## tetragonal Sc2ZrAlO (P4/mmm, tetragonal)
DFT (r2SCAN) results
D(EF): 0.60 per eV per atom

## Ca2NiIr3Ge4 (P-4m2)
DFT (r2SCAN) results
D(EF): 0.56 per eV per atom

## cubic YScRu4 (F-43m, cubic)
DFT (r2SCAN) results
D(EF): 0.84 per eV per atom

## Co3Ni2Pd2 (C2/m)
DFT (r2SCAN) results
D(EF): 0.81 per eV per atom

## B2 LuIr
DFT (r2SCAN) results
D(EF): 0.31 per eV per atom

## Hf2ZrIr3 (Cmmm)
DFT (r2SCAN) results
D(EF): 0.64 per eV per atom

## tetragonal CoIr (P4/mmm, tetragonal)
DFT (r2SCAN) results
D(EF): 0.96 per eV per atom

## monoclinic BaCa2Pd2 (C2/m, monoclinic)
DFT (r2SCAN) results
D(EF): 0.49 per eV per atom